First-principles data

1. rhombohedral MgSnO3 [#161]: HSE06 theoretical least direct gap 4.36 eV, density 5.73 g/cm³
2. CuCl [P-3m1]: HSE06 theoretical least direct gap 2.79 eV [experiment: CuCl (F-43m): band gap 3.5 eV (direct)]
3. SrI2 [Pnnm]: HSE06 theoretical least direct gap 4.83 eV
4. tetragonal Tb2Ti2O5S2 [#139]: HSE06 (remark: 4f levels left out) theoretical least direct gap 1.84 eV